{"compound": "Ga2IrNiCo2Mn2", "space_group": "P-4m2", "method": "r2SCAN", "site moments (Mn) [μB]": 3.35, "site moments (Ni) [μB]": 0.54, "site moments (Ir) [μB]": 0.05, "site moments (Ga) [μB]": -0.06}
{"compound": "sodium cerium titanium oxide (NaCeTi2O6)", "space_group": "R32", "method": "r²SCAN+U", "site moments (Ce) [μB]": 0.90}
{"compound": "bismuth plutonium chloride (BiPuCl6)", "space_group": "R-3", "method": "r²SCAN+rVV10", "site moments (Pu) [μB]": 4.70}
{"compound": "Re6CoPd", "space_group": "P-6m2", "method": "r2SCAN", "site moments (Co) [μB]": 0.41}
{"compound": "La3Mn4AmO12", "space_group": "Pm", "method": "r²SCAN+U", "site moments (Am) [μB]": -5.43}
{"compound": "silver manganese chromium sulfide (AgMn3Cr8S16)", "space_group": "R3m", "method": "r2SCAN", "site moments (Ag) [μB]": -0.07}
{"compound": "silver tin fluoride (Ag6SnF12)", "space_group": "R-3", "method": "r2SCAN", "site moments (Ag) [μB]": 0.22}
{"compound": "TaFe4Ir intermetallic", "space_group": "F-43m", "method": "r2SCAN", "site moments (Ta) [μB]": -0.51, "site moments (Fe) [μB]": 2.60, "site moments (Ir) [μB]": 0.61}
{"compound": "V8Mn2Fe intermetallic", "space_group": "C2/m", "method": "r2SCAN", "site moments (Mn) [μB]": -1.25, "site moments (Fe) [μB]": -1.47}
{"compound": "MnFe7P8O32", "space_group": "Pm", "method": "r²SCAN+U", "site moments (Mn) [μB]": -3.29}
{"compound": "TiNbPt2 intermetallic", "space_group": "P4/mmm", "method": "r2SCAN", "site moments (Ti) [μB]": 0.61}
{"compound": "SrBi2FeO6", "space_group": "R3", "method": "r²SCAN+U", "site moments (Fe) [μB]": 3.97}
{"compound": "Fe3Co4Pt", "space_group": "P4/mmm", "method": "r2SCAN", "site moments (Co) [μB]": 1.95, "site moments (Pt) [μB]": 0.39}
{"compound": "KCaPuF6", "space_group": "P-31c", "method": "r²SCAN+U", "site moments (Pu) [μB]": 4.39}
{"compound": "V6CoRh5 intermetallic", "space_group": "Immm", "method": "r2SCAN", "site moments (Co) [μB]": -1.21}
{"compound": "gold indium chromium sulfide (AuInCr4S8)", "space_group": "F-43m", "method": "r2SCAN", "site moments (Au) [μB]": -0.05, "site moments (Cr) [μB]": 2.78}
{"compound": "Zr6FeZn2 intermetallic", "space_group": "P-62m", "method": "r2SCAN", "site moments (Fe) [μB]": 1.25}
{"compound": "CrAsSe4", "space_group": "C2/m", "method": "r²SCAN+rVV10", "site moments (Cr) [μB]": 2.66}
{"compound": "thallium uranium chloride (TlUCl4)", "space_group": "C2/c", "method": "r²SCAN+U", "site moments (U) [μB]": 2.62}
{"compound": "potassium cerium titanium sulfide (K4Ce3TiS8)", "space_group": "R-3m", "method": "r²SCAN+rVV10", "site moments (Ce) [μB]": 0.98, "site moments (Ti) [μB]": 0.86}
{"compound": "bobjonesite (VO(SO4)·3H2O)", "method": "r²SCAN+U+rVV10", "site moments (V) [μB]": 0.72}
{"compound": "EuSnP2O8", "space_group": "C2/m", "method": "r2SCAN", "site moments (Eu) [μB]": 6.80}
{"compound": "silver cobalt chloride (Ag2CoCl4)", "space_group": "I-42m", "method": "r²SCAN+U+rVV10", "site moments (Co) [μB]": 2.60, "site moments (Cl) [μB]": 0.05}
{"compound": "silver neptunium titanium sulfide (AgNpTiS4)", "space_group": "Imma", "method": "r2SCAN", "site moments (Np) [μB]": 3.34, "site moments (Ti) [μB]": 0.35}